Computed values

Calculations on CaPSbZn$_2$ (space group #47) with PET-MAD-S 1.6 (machine-learned potential) yield a cell volume (5 atoms) of 113.4 Å³.

With r2SCAN+rVV10, we obtain for CPV$_2$ MAX phase (space group #194) a unit cell volume (Z = 2) of 87.68 Å³.